First-principles data

| Compound | Space group | Functional | Long-wavelength refractive index | High-frequency dielectric constant ε∞ | Real refractive index (589 nm) | Double refraction at long wavelengths | Δn at 589 nm | Abbe coefficient |
|---|---|---|---|---|---|---|---|---|
| monoclinic Hg₃VSe₂F₆ | C2/m, monoclinic | r2SCAN+U+rVV10 shifted to the HSE06 gap | 2.07 | 4.28 | 2.13 | 0.051 | 0.054 | 27 |